Compound, Symmetry, System, Method, Result
L11 CuNi, -, -, DFT (r2SCAN), Ni 3d projected DOS at the Fermi level (states/eV per Ni atom) 0.86; Cu 3d projected DOS at the Fermi level (states/eV per Cu atom) 0.11
Cu2C2N2SeS, Pm, 3 + 3 superlattice, DFT (PBEsol), formation energy 0.23 eV/atom